DFT results

Q: What does r2SCAN give for Mg3In2S6 [R3]?
A: The powder SHG coefficient is 5.45 pm/V, the maximum SHG coefficient d for parallel pump and harmonic polarizations is 7.83 pm/V and the Miller coefficient is 0.127 pm/V.

Q: What does r2SCAN give for YBi(PO4)2 [I-4m2]?
A: The powder SHG coefficient is 0.21 pm/V, the maximum SHG coefficient d for parallel pump and harmonic polarizations is 0.28 pm/V and the Miller coefficient is 0.013 pm/V.

Task: estimate the r2SCAN result for InGeAsS [P3m1].
Answer: powder SHG coefficient 69.1 pm/V, maximum SHG coefficient d for parallel pump and harmonic polarizations 92.6 pm/V and Miller coefficient 0.128 pm/V

Task: estimate the r2SCAN result for VO2F [Cc].
Answer: powder SHG coefficient 26.7 pm/V, maximum SHG coefficient d for parallel pump and harmonic polarizations 51.8 pm/V and Miller coefficient 0.459 pm/V

Q: What does r2SCAN give for Cu2InAlS4 [I-4]?
A: The powder SHG coefficient is 13.2 pm/V, the maximum SHG coefficient d for parallel pump and harmonic polarizations is 18.0 pm/V and the Miller coefficient is 0.064 pm/V.

Q: What does r2SCAN give for ScAlTe3 [Ama2]?
A: The powder SHG coefficient is 15.2 pm/V, the maximum SHG coefficient d for parallel pump and harmonic polarizations is 30.2 pm/V and the Miller coefficient is 0.050 pm/V.

Q: What does r2SCAN give for gamma-In2Se3 [P61]?
A: The powder SHG coefficient is 9.14 pm/V, the maximum SHG coefficient d for parallel pump and harmonic polarizations is 20.7 pm/V and the Miller coefficient is 0.047 pm/V.

Q: What does r2SCAN give for GaAlSe3 [Cmc21]?
A: The powder SHG coefficient is 5.35 pm/V, the maximum SHG coefficient d for parallel pump and harmonic polarizations is 11.9 pm/V and the Miller coefficient is 0.027 pm/V.

Task: estimate the r2SCAN result for Na5Sm4Si4O16F [I-4].
Answer: powder SHG coefficient 0.18 pm/V, maximum SHG coefficient d for parallel pump and harmonic polarizations 0.25 pm/V and Miller coefficient 0.023 pm/V

Task: estimate the r2SCAN result for Cu2MgSiSe2S2 [Fmm2].
Answer: powder SHG coefficient 6.12 pm/V, maximum SHG coefficient d for parallel pump and harmonic polarizations 10.1 pm/V and Miller coefficient 0.035 pm/V

Q: What does r2SCAN give for Nb2Si2O8(SO4) [Cc]?
A: The powder SHG coefficient is 0.47 pm/V, the maximum SHG coefficient d for parallel pump and harmonic polarizations is 0.98 pm/V and the Miller coefficient is 0.046 pm/V.

Task: estimate the r2SCAN result for α-BeSO4.
Answer: powder SHG coefficient 0.57 pm/V, maximum SHG coefficient d for parallel pump and harmonic polarizations 0.78 pm/V and Miller coefficient 0.236 pm/V

Q: What does r2SCAN give for Na2In2SiS6 [Cc]?
A: The powder SHG coefficient is 3.91 pm/V, the maximum SHG coefficient d for parallel pump and harmonic polarizations is 7.51 pm/V and the Miller coefficient is 0.124 pm/V.

Q: What does r2SCAN give for Ag2GeS3 [Cmc21]?
A: The powder SHG coefficient is 27.4 pm/V, the maximum SHG coefficient d for parallel pump and harmonic polarizations is 29.9 pm/V and the Miller coefficient is 0.116 pm/V.

Q: What does r2SCAN give for Li2TaNbO6 [R3]?
A: The powder SHG coefficient is 10.2 pm/V, the maximum SHG coefficient d for parallel pump and harmonic polarizations is 18.9 pm/V and the Miller coefficient is 0.187 pm/V.

Task: estimate the r2SCAN result for Ca2ZnAsP [Cmc21].
Answer: powder SHG coefficient 8.53 pm/V, maximum SHG coefficient d for parallel pump and harmonic polarizations 17.9 pm/V and Miller coefficient 0.018 pm/V